Calculated properties

[vdW-DF3-opt2] Ba2RhI2 (R-3m): unit-cell volume (hexagonal axes, Z = 3) = 587.2 Å³
[r2SCAN meta-GGA] Sn8Ni9Zr8 (#216): unit cell volume (100 atoms) = 1849 Å³, volume per atom = 18.49 Å³
[DFT (PBEsol)] V2Ga (I4/mmm): unit cell volume = 80.82 Å³, number of atoms in the cell = 6
[vdW-DF2] Yb2Ti2O7 (Fd-3m): volume of the conventional unit cell = 1085 Å³, number of formula units Z = 8